crystal; space group; method; result
CdGaPS; Pca21; DFT (r2SCAN); "unit cell volume 360.8 Å³; number of atoms in the cell 16"
aluminum trichloride; C2/m; PBE+D3(BJ); "volume of the unit cell 353.7 Å³; number of formula units Z 4"
Cu2Al2S3Te; C2; DFT (LDA); "cell volume V 313.8 Å³; number of atoms in the cell 16; volume per atom 19.61 Å³"
Rh2ZnPdBi8; Cmmm; DFT (PBEsol); "cell volume 610.2 Å³; number of formula units Z 2; volume per atom 25.43 Å³"
stannic selenide; P63/mmc; r2SCAN+rVV10; "conventional cell volume 148.1 Å³; number of atoms in the cell 6; volume per atom 24.69 Å³"
Ti2Mn2CoSn; P-3m1; DFT (r2SCAN); unit cell volume (Z = 1) 89.64 Å³
Hf2TiNi4Ge4; Immm; hybrid DFT (HSE06); "unit cell volume 316.3 Å³; number of formula units Z 2"
K2NaErBr6; P21/c; r2SCAN+rVV10; "unit cell volume (20 atoms) 631.8 Å³; volume per atom 31.59 Å³"